Simulation summary

Within r2SCAN+U+rVV10, Br<sub>2</sub>C<sub>4</sub>FeO<sub>4</sub> (space group C2, No. 5) is found to have a calculated band gap of 2.9 eV.

Within HSE06, B<sub>2</sub>V<sub>2</sub>Zr (space group I4/mmm, No. 139) is found to have a calculated band gap of 0.0 eV.